When the (1 1 0) half-Heusler TaCoSn surface (4.2 Å film) is calculated with PBEsol+DMFT, the Sommerfeld coefficient γ is 3.699 mJ/(mol K²).

When Ce4CBr4Cl [C2/m, no. 12] is calculated with r2SCAN+U, the energy above the hull (EAH) is 5 meV atom⁻¹, the Fermi-level density of states is 0.28 per eV per atom, the bare Sommerfeld coefficient is 6.5 mJ/(mol K²) and the D_calc is 5.31 g/cm^3.

When hexagonal ZnIn2S4 [P-3m1, no. 164] is calculated with r2SCAN+rVV10, the vib. entropy (50 K) is 35.0 J/(mol K), the vib. entropy (100 K) is 86.1 J/(mol K), the vib. entropy (200 K) is 171.5 J/(mol K), the vib. entropy (298 K) is 233.1 J/(mol K), the vib. entropy (600 K) is 349.3 J/(mol K) and the vib. entropy (1000 K) is 436.8 J/(mol K).

When AgTe [C2/m] is calculated with r2SCAN+rVV10, the energy above the hull (EAH) is 30 meV atom⁻¹, the crystal binding energy relative to isolated atoms is 2.87 eV atom⁻¹, the Fermi-level density of states is 0.41 per eV per atom, the bare Sommerfeld coefficient is 1.94 mJ/(mol K²), the D_calc is 7.69 g/cm^3 and the SOC-corrected formation energy is -0.029 eV atom⁻¹. In the lab, AgTe (empressite, Pnma) shows a density of 7.51 g/cm³ (298 K).

When zinc-blende ZnTe is calculated with r2SCAN+rVV10, the vib. entropy (50 K) is 13.2 J/(mol K), the vib. entropy (100 K) is 33.2 J/(mol K), the vib. entropy (200 K) is 62.4 J/(mol K), the vib. entropy (298 K) is 81.2 J/(mol K), the vib. entropy (600 K) is 115.4 J/(mol K) and the vib. entropy (1000 K) is 140.8 J/(mol K). Experiment gives ZnTe (F-43m) a standard entropy of 78.2 J/(mol K) (298 K).

We ran PBEsol+DMFT on a thin (100)-oriented layer of CaCo2P2 (about 8 Å thick (on the ordered crystal's own axes), with Mg for the outermost Ca) and found that its Sommerfeld coefficient γ is 12.465 mJ/(mol K²).

When ordered YIn0.8Ga0.2 [P4/mmm, no. 123] is calculated with r2SCAN, the energy above the hull (EAH) is 42 meV atom⁻¹, the crystal binding energy relative to isolated atoms is 3.91 eV atom⁻¹, the Fermi-level density of states is 0.45 per eV per atom, the bare Sommerfeld coefficient is 2.12 mJ/(mol K²) and the D_calc is 6.29 g/cm^3.

We ran PBEsol+DMFT on Fe3Al2Ge [P-3m1] (on the lattice of Fe3Al2Si) and found that its Sommerfeld coefficient γ is 22.164 mJ/(mol K²).

When CaMgIn4 [Immm, no. 71] is calculated with r2SCAN, the energy above the hull (EAH) is 43 meV atom⁻¹, the crystal binding energy relative to isolated atoms is 2.54 eV atom⁻¹, the Fermi-level density of states is 0.33 per eV per atom, the bare Sommerfeld coefficient is 4.68 mJ/(mol K²) and the D_calc is 5.53 g/cm^3.

When YZr3 [Cmcm, no. 63] is calculated with r2SCAN, the energy above the hull (EAH) is 80 meV atom⁻¹, the crystal binding energy relative to isolated atoms is 5.22 eV atom⁻¹, the Fermi-level density of states is 0.64 per eV per atom, the bare Sommerfeld coefficient is 6.04 mJ/(mol K²) and the D_calc is 5.94 g/cm^3.

We ran r2SCAN on YAgZn17 [R3m, no. 160] and found that its energy above the hull (EAH) is 34 meV atom⁻¹, its crystal binding energy relative to isolated atoms is 1.81 eV atom⁻¹, its Fermi-level density of states is 0.25 per eV per atom, its bare Sommerfeld coefficient is 11.2 mJ/(mol K²) and its D_calc is 7.42 g/cm^3.

We ran r2SCAN+rVV10 on Ca(H2PO4)2·H2O [P-1, no. 2] and found that its constant-volume heat capacity at 50 K is 41 J/(mol K), its constant-volume heat capacity at 100 K is 99 J/(mol K), its constant-volume heat capacity at 200 K is 176 J/(mol K), its constant-volume heat capacity at 298 K is 232 J/(mol K), its constant-volume heat capacity at 600 K is 328 J/(mol K) and its constant-volume heat capacity at 1000 K is 378 J/(mol K). Experimentally, it has a heat capacity of 258.82 J/(mol K) for Ca(H2PO4)2(H2O) (single crystal, 298 K).